At the N12 level, ScInAl(11$\bar{2}$0) (P$\bar{6}$m2, hexagonal) (film thickness 9.3 Å) shows a surface formation energy of 1.14 J/m2.